CuBSeS (Cc), V_S, at the chemical potential limit most favorable to the defect by r2SCAN with HSE06 band edges -> E_form at the VBM (q = +2) 1.93 eV, E_form at the VBM (q = +1) 2.93 eV, E_form at the VBM (q = 0) 2.41 eV, E_form at the VBM (q = -1) 3.62 eV, E_form at the VBM (q = -2) 5.48 eV
4H-Ge (P63/mmc), Li_i, at the chemical potential limit most favorable to the defect by r2SCAN with HSE06 band edges -> E_form at the VBM (q = +1) 0.34 eV, E_form at the VBM (q = 0) 0.90 eV
NaCuZrS3 (Cmcm), Zr on Cu's site, in the growth that favours it most by r2SCAN with HSE06 band edges -> E_form at the VBM (q = +3) -0.17 eV, E_form at the VBM (q = +1) 1.96 eV
Ba3Nb2O2(PO4)4 (P-1), C_O, Wyckoff position 2i (0.05, 0.19, 0.22), at the chemical potential limit that most favours the defect by r2SCAN with HSE06 band edges (remark: further charges may be stable) -> E_form at the VBM (q = +4) -5.62 eV, E_form at the VBM (q = +3) -3.42 eV, E_form at the VBM (q = +2) -1.41 eV, E_form at the VBM (q = +1) 1.33 eV, E_form at the VBM (q = 0) 4.58 eV, E_form at the VBM (q = -1) 7.75 eV
Ge3Si13 (P1), H_i, at the chemical potential limit most favorable to the defect by r2SCAN with HSE06 band edges -> E_form at the VBM (q = +1) 1.57 eV, E_form at the VBM (q = 0) 2.46 eV, E_form at the VBM (q = -1) 2.94 eV
Y4Ga2O9 (P21/c), Ga_i, at the chemical potential limit most favorable to the defect by r2SCAN with HSE06 band edges (remark: further charges may be stable) -> E_form at the VBM (q = +3) -7.50 eV, E_form at the VBM (q = +2) -3.89 eV, E_form at the VBM (q = +1) -1.47 eV
Cu2BeSiS4 (I-42m), H_i, at the chemical potential limit most favorable to the defect by r2SCAN with HSE06 band edges -> E_form at the VBM (q = +1) 1.16 eV, E_form at the VBM (q = 0) 3.18 eV, E_form at the VBM (q = -1) 3.24 eV
Cd2GeSiP4 (I-4), V_Cd, Wyckoff 2c, x = 0, y = 0.5, z = 0.25, in the chemical potential limit that most favors the defect by r2SCAN with HSE06 band edges (remark: further charges may be stable) -> E_form at the VBM (q = -2) 3.51 eV
Ga7BN8 (Cm), N_i, at the chemical potential limit most favorable to the defect by r2SCAN with HSE06 band edges (remark: further charges may be stable) -> E_form at the VBM (q = +2) 1.84 eV, E_form at the VBM (q = +1) 2.85 eV, E_form at the VBM (q = 0) 4.00 eV, E_form at the VBM (q = -1) 6.45 eV, E_form at the VBM (q = -3) 12.76 eV
Pb4O(BO3)(PO4) (P21/c), C on O's site, site 4e at 0.21 0.72 0.16, in the growth that favours it most by r2SCAN with HSE06 band edges -> E_form at the VBM (q = +2) 1.44 eV, E_form at the VBM (q = +1) 3.76 eV, E_form at the VBM (q = -1) 6.78 eV, E_form at the VBM (q = -2) 8.92 eV
PdSO4 (C2/c), N_O, Wyckoff site 8f, x = 0.17, y = 0.06, z = 0.79, optimal growth conditions for forming this defect by r2SCAN with HSE06 band edges -> E_form at the VBM (q = +1) 2.81 eV, E_form at the VBM (q = 0) 3.27 eV, E_form at the VBM (q = -1) 5.42 eV
In3AlO6 (R-3), Co_In, at the chemical potential limit most favorable to the defect by r2SCAN with HSE06 band edges (remark: further charges may be stable) -> E_form at the VBM (q = +2) -0.75 eV, E_form at the VBM (q = +1) -0.12 eV, E_form at the VBM (q = 0) 1.09 eV, E_form at the VBM (q = -1) 3.51 eV
YNbO4 (C2/m), V_O, Wyckoff position 4i (0.13, 0, 0.97), at the chemical potential limit that most favours the defect by r2SCAN with HSE06 band edges (remark: further charges may be stable; By its imaginary polar vibration the perfect crystal would distort at 0 K, and these numbers are for the undistorted form) -> E_form at the VBM (q = +2) -4.96 eV, E_form at the VBM (q = +1) -0.92 eV, E_form at the VBM (q = 0) 3.15 eV
CdAlSbTe (R3m), Sb vacancy, in the growth that favours it most by r2SCAN+rVV10 with HSE06 band edges (remark: further charges may be stable) -> E_form at the VBM (q = -3) 6.12 eV
Cu2CdSnTeSe3 (Cm), Sb_Sn, at the chemical potential limit most favorable to the defect by r2SCAN+rVV10 with HSE06 band edges -> E_form at the VBM (q = +1) 0.42 eV, E_form at the VBM (q = 0) 0.85 eV, E_form at the VBM (q = -1) 1.69 eV
diamond (C), V_C, at the chemical potential limit most favorable to the defect by r2SCAN with HSE06 band edges -> E_form at the VBM (q = +2) 4.91 eV, E_form at the VBM (q = +1) 5.32 eV, E_form at the VBM (q = 0) 6.49 eV, E_form at the VBM (q = -1) 8.58 eV, E_form at the VBM (q = -2) 13.42 eV, E_form at the VBM (q = -3) 19.19 eV
Mg2SeS (P3m1), V_S, at the chemical potential limit most favorable to the defect by r2SCAN with HSE06 band edges -> E_form at the VBM (q = +2) -2.81 eV, E_form at the VBM (q = +1) -0.55 eV, E_form at the VBM (q = 0) 1.49 eV, E_form at the VBM (q = -1) 5.43 eV, E_form at the VBM (q = -2) 10.00 eV
BaNdGaO4 (P212121), V on Ga's site, in the growth that favours it most by r2SCAN with HSE06 band edges -> E_form at the VBM (q = +2) -5.31 eV, E_form at the VBM (q = +1) -2.54 eV, E_form at the VBM (q = 0) 1.10 eV, E_form at the VBM (q = -1) 5.93 eV, E_form at the VBM (q = -2) 10.15 eV, E_form at the VBM (q = -3) 14.81 eV
InAsSe3 (Cmc21), Se_In, at the chemical potential limit most favorable to the defect by r2SCAN+rVV10 with HSE06 band edges (remark: further charges may be stable) -> E_form at the VBM (q = +1) 0.50 eV, E_form at the VBM (q = 0) 1.17 eV, E_form at the VBM (q = -1) 1.83 eV
orthorhombic SiS2, Ti_Si, at the chemical potential limit most favorable to the defect by r2SCAN+rVV10 with HSE06 band edges -> E_form at the VBM (q = 0) 0.89 eV, E_form at the VBM (q = -1) 3.82 eV
luzonite Ga3AlAs4 (P-43m), As on Ga's site, in the growth that favours it most by r2SCAN with HSE06 band edges (remark: further charges may be stable) -> E_form at the VBM (q = +2) 0.33 eV, E_form at the VBM (q = +1) 0.75 eV, E_form at the VBM (q = 0) 1.62 eV
ZnBe2S3 (Fdd2), N_S, 16b lattice site, (x, y, z) = (0.02, 0.42, 0.62), growth limit where this defect forms most easily by r2SCAN with HSE06 band edges -> E_form at the VBM (q = +1) 2.68 eV, E_form at the VBM (q = 0) 2.68 eV, E_form at the VBM (q = -1) 3.23 eV
Cu2GeS3 (Imm2), Ge_i, at the chemical potential limit most favorable to the defect by r2SCAN with HSE06 band edges (remark: further charges may be stable) -> E_form at the VBM (q = +2) 2.26 eV, E_form at the VBM (q = +1) 2.51 eV, E_form at the VBM (q = 0) 2.67 eV
Sr2GeO4 (Fddd), Cl on O's site, in the growth that favours it most by r2SCAN with HSE06 band edges -> E_form at the VBM (q = +1) -0.93 eV, E_form at the VBM (q = 0) 3.25 eV, E_form at the VBM (q = -1) 7.14 eV